Calculated properties

We ran PBE on cristobalite-type boron orthophosphate (I-4) (remark: of the electrons alone, at long wavelengths) and found that its refr. index is 1.61 and its double refraction is 0.00608. In the lab, it shows a refractive index of 1.597 (high-cristobalite type, at 589 nm, mean index) and a size of the birefringence of 0.0056 (at 589 nm).